crystal, symmetry, system, functional, surface ionization energy [eV]
Cd1 In1 Sb1 Te1 (11-20), "R3m, #160", "top layer Cd1 In1 Sb1 Te1, then Cd1 In1 Sb1 Te1, from the bulk band edges", r2SCAN+rVV10, 5.01